compound; functional; result
Ru₇B₃(0001) (P6₃mc) on a W(111) (Im3̄m) substrate; r2SCAN+rVV10; "work per unit area to separate the interface into two free surfaces 6.01 J m⁻²; shortest interatomic distance across the interface 2.43 Å; ΔΦ (Ru₇B₃ relative to W) 0.402 eV"
Mg₂PN₃(100) (Cmc2₁) on a CuAlTe₂(110) (I4̄2d) substrate; r2SCAN+rVV10; "work per unit area to separate the interface into two free surfaces 0.656 J m⁻²; shortest interatomic distance across the interface 1.87 Å; potential step due to the interface dipole -1.85 eV"